Computed values

monoclinic TaTi₂Sc₃N₆ (C2/m, No. 12); r2SCAN; unit cell volume (Z = 2): 251.8 Å³; volume per atom: 10.49 Å³
monoclinic B₄C (Cm, No. 8); HSE06+D3; volume of the unit cell: 210.9 Å³; number of formula units Z: 6
orthorhombic SnZr₂GeO₈ (Cmmm, No. 65); PBEsol; conventional cell volume (24 atoms): 283.3 Å³
hexagonal CeIBr (P6₃/mmc, No. 194); r²SCAN+rVV10; unit cell volume: 433.0 Å³; number of formula units Z: 4
Ag8InAl6MoF32 (P-1); r2SCAN; conventional cell volume (48 atoms): 595.2 Å³; volume per atom: 12.40 Å³
orthorhombic Ir₃Ru₃Ti₃CdMg₂ (Imm2, No. 44); SCAN+rVV10; cell volume V: 348.0 Å³; number of atoms in the cell: 24; volume per atom: 14.50 Å³
triclinic AuRbS₂O₈ (P1̄, No. 2); PBEsol; unit cell volume (12 atoms): 184.1 Å³
TlNdSe2 (R-3m); r²SCAN+rVV10; volume of the conventional unit cell (hexagonal axes): 365.9 Å³; number of atoms in the cell: 12
KLuS2 (P63/mmc); PBEsol; cell volume: 191.5 Å³; number of atoms in the cell: 8
SrTi2B2O7 (R32); MACE-MPA-0+D3(BJ) (machine-learned potential); cell volume V (hexagonal axes, Z = 3): 569.1 Å³; volume per atom: 15.81 Å³
trigonal GaInSb₂ (P3m1, No. 156); MACE-MPA-0 (machine-learned potential); cell volume V (4 atoms): 131.6 Å³; volume per atom: 32.91 Å³
orthorhombic CuAsS (Pmn2₁, No. 31); SevenNet-l3i5 (machine-learned potential); volume of the unit cell: 105.7 Å³; number of formula units Z: 2; volume per atom: 17.61 Å³